AgZn3InS5 in P1, F on S's site, site 1a at 0.39 0.02 0.99 | HSE06 | (−/+) charge transition level above the VBM 1.80 eV | (−/+) charge transition level below the CBM 0.61 eV
K$_{2}$(OH)Br in P2$_{1}$/m, No. 11, Cl dopant on an O site | HSE06 | (0/+) charge transition level above the VBM 3.64 eV | (0/+) charge transition level below the CBM 1.53 eV | (−/0) charge transition level above the VBM 3.65 eV | (−/0) charge transition level below the CBM 1.52 eV
bixbyite In$_{2}$O$_{3}$ in Ia$\bar{3}$, No. 206, H–Zn defect pair ($\mathrm{H_{i}}$–$\mathrm{Zn_{In}}$) | PBE0 | (0/+) charge transition level above the VBM 0.80 eV
monoclinic HfO2 in P21/c, Sn on Hf's site next to Ti on Hf's site | HSE06 | (0/+) charge transition level above the VBM 0.35 eV | (0/+) charge transition level below the CBM 5.34 eV | (−/0) charge transition level above the VBM 3.73 eV | (−/0) charge transition level below the CBM 1.96 eV | (3−/−) charge transition level above the VBM 4.64 eV | (3−/−) charge transition level below the CBM 1.05 eV
ZrSnS$_{3}$ in Pnma, No. 62, Al dopant on a Zr site | HSE06 (remark: further charges may be stable) | (−/+) charge transition level above the VBM 0.08 eV | (−/+) charge transition level below the CBM 1.45 eV